r²SCAN gives the (001) surface of Eu2Rh5B4 [Fmmm] (ending in half a plane of Rh over Eu) a Rh surface-atom displacement along the outward normal, referenced to the slab center of -0.16 angstrom.
r²SCAN gives the (010) surface plane of double perovskite Sr₂CdWO₆ [#14] (terminated by O over O) an O surface-atom displacement along the outward normal, referenced to the slab center of -0.17 angstrom.
r²SCAN predicts that the (10-1) surface plane of calcium iridium arsenide Ca₄Ir₈As₇ [#11] (terminated by a half layer of As over Ir, Ir, Ca, Ir, As, 2 As and CaIr) has an As surface-atom displacement along the outward normal, referenced to the slab center of 0.07 angstrom.
r²SCAN gives the (021) surface plane of MgZrZn₃ intermetallic [#63] (terminated by a half layer of Zn over Mg) a Zn surface-atom displacement along the outward normal, referenced to the slab center of -0.15 angstrom.
r2SCAN+rVV10 predicts that the (110) surface plane of CsSbS₂ [#14] (terminated by Cs over S) has a Cs surface-atom displacement along the outward normal, referenced to the slab center of -0.18 angstrom.
r²SCAN gives the (100) surface plane of Ti₆Rh₇Al₁₆ intermetallic [#225] (terminated by a half layer of Rh over Ti) a Rh surface-atom displacement along the outward normal, referenced to the slab center of -0.61 angstrom.
r²SCAN gives the (10-11) surface plane of hafnium gallium nitride Hf₂GaN [#166] (terminated by a half layer of Ga over Hf) a Ga surface-atom displacement along the outward normal, referenced to the slab center of -0.43 angstrom.
r²SCAN gives the (110) surface plane of magnesium gallium nitride Mg₆Ga₂N [#225] (terminated by a half layer of Mg over Mg₂Ga₂N) a Mg surface-atom displacement along the outward normal, referenced to the slab center of -0.20 angstrom.
r²SCAN predicts that the (110) surface of Pd2MnSn [Fm-3m] (ending in Pd2MnSn over Pd2MnSn) has a Pd surface-atom displacement along the outward normal, referenced to the slab center of -0.14 angstrom, a Mn surface-atom displacement along the outward normal, referenced to the slab center of -0.01 angstrom and a Sn surface-atom displacement along the outward normal, referenced to the slab center of 0.14 angstrom.
r²SCAN predicts that the (10-10) surface plane of UPdGa intermetallic [#189] (terminated by a half layer of UPdGa over Ga) has a U surface-atom displacement along the outward normal, referenced to the slab center of -0.02 angstrom, a Ga surface-atom displacement along the outward normal, referenced to the slab center of -0.28 angstrom and a Pd surface-atom displacement along the outward normal, referenced to the slab center of -0.47 angstrom.
r²SCAN gives the (111) surface plane of hafnium niobium oxide Hf₃NbO [#221] (terminated by a half layer of O over Hf₃Nb) an O surface-atom displacement along the outward normal, referenced to the slab center of -0.20 angstrom.
r2SCAN+rVV10 gives the (100) surface plane of barium gallium oxide Ba₁₂Ga₃O₄ [#204] (terminated by a half layer of O over 2 Ba) an O surface-atom displacement along the outward normal, referenced to the slab center of -0.35 angstrom.
r²SCAN predicts that the (001) surface of famatinite Cu3SbS4 [I-42m] (ending in half a plane of Cu over 2 S) has a Cu surface-atom displacement along the outward normal, referenced to the slab center of -1.07 angstrom.
r²SCAN gives the (001) surface of CaPdBN [P4/nmm] (ending in CaN over B) a Ca surface-atom displacement along the outward normal, referenced to the slab center of -0.04 angstrom and a N surface-atom displacement along the outward normal, referenced to the slab center of 0.01 angstrom.
r²SCAN gives the (110) surface plane of Nb₂O₂F₃ [#15] (terminated by F over F, Nb and O) a F surface-atom displacement along the outward normal, referenced to the slab center of 0.23 angstrom.
r2SCAN+rVV10 gives the (011) surface of CuInTeS [I212121] (ending in half a plane of S over Cu) a S surface-atom displacement along the outward normal, referenced to the slab center of -0.02 angstrom.
r²SCAN predicts that the (100) surface plane of La₂IrAgZn intermetallic [#11] (terminated by Zn over Ag) has a Zn surface-atom displacement along the outward normal, referenced to the slab center of -0.22 angstrom.
r²SCAN predicts that the (110) surface plane of strontium oxide SrO₂ [#139] (terminated by SrO₂ over SrO₂) has a Sr surface-atom displacement along the outward normal, referenced to the slab center of -0.05 angstrom and an O surface-atom displacement along the outward normal, referenced to the slab center of -0.03 angstrom.
r²SCAN gives the (100) surface plane of barium zinc silicide Ba₃Zn₄Si₂ [#12] (terminated by a half layer of Ba over Zn and Si) a Ba surface-atom displacement along the outward normal, referenced to the slab center of -0.01 angstrom.
r²SCAN gives the (010) surface of Mg2PN3 [Cmc21] (ending in N over Mg2P) a N surface-atom displacement along the outward normal, referenced to the slab center of -0.08 angstrom.
r²SCAN gives the (010) surface of Ca(N3)2 [Fddd] (ending in 2 N over CaN2) a N surface-atom displacement along the outward normal, referenced to the slab center of -0.08 angstrom.
r²SCAN predicts that the (100) surface of SrIr2 [Fd-3m] (ending in half a plane of Ir over Sr) has an Ir surface-atom displacement along the outward normal, referenced to the slab center of -0.41 angstrom.
r²SCAN predicts that the (010) surface plane of strontium magnesium silicide Sr₁₁Mg₂Si₁₀ [#12] (terminated by Sr₁₁Mg₂Si₁₀ over Sr₁₁Mg₂Si₁₀) has a Mg surface-atom displacement along the outward normal, referenced to the slab center of -0.09 angstrom.
r²SCAN gives the (10-10) surface plane of lanthanum aluminum oxide LaAl₁₂O₁₉ [#186] (terminated by La (out of LaAl₆O₂) over O, a half layer of O, Al₆O₂ (out of LaAl₆O₂) and 2 O) a La surface-atom displacement along the outward normal, referenced to the slab center of -0.25 angstrom.
r²SCAN gives the (010) surface plane of strontium niobium nitride Sr₂NbN₃ [#15] (terminated by 2 Sr over 2 N) a Sr surface-atom displacement along the outward normal, referenced to the slab center of -0.15 angstrom.
r²SCAN gives the (100) surface plane of cobalt nickel silicide CoNi₃Si₈ [#221] (terminated by a half layer of Ni over 4 Si) a Ni surface-atom displacement along the outward normal, referenced to the slab center of -0.32 angstrom.
r²SCAN predicts that the (14-50) surface plane of bismuth zirconium oxide Bi₆ZrO₁₂ [#148] (terminated by 2 O over 2 O and Bi₆ZrO₄) has an O surface-atom displacement along the outward normal, referenced to the slab center of -0.59 angstrom.
r²SCAN predicts that the (010) surface plane of CrB-type TaB (terminated by B over Ta) has a B surface-atom displacement along the outward normal, referenced to the slab center of -0.24 angstrom.
r²SCAN predicts that the (0001) surface plane of Al₂(SeO₄)₃ [#148] (terminated by Al over 3 O and 3 O) has an Al surface-atom displacement along the outward normal, referenced to the slab center of -1.76 angstrom.
r²SCAN predicts that the (100) surface plane of barium calcium copper nitride BaCa₄Cu₂N₄ [#130] (terminated by a half layer of Ba over CaN) has a Ba surface-atom displacement along the outward normal, referenced to the slab center of -0.09 angstrom.
r²SCAN gives the (110) surface of rock-salt MgS [Fm-3m] (ending in half a plane of MgS over MgS) a Mg surface-atom displacement along the outward normal, referenced to the slab center of -0.33 angstrom and a S surface-atom displacement along the outward normal, referenced to the slab center of -0.02 angstrom.
r²SCAN predicts that the (011) surface plane of lithium iridium boride LiIrB [#70] (terminated by a half layer of Li over Ir) has a Li surface-atom displacement along the outward normal, referenced to the slab center of -0.06 angstrom.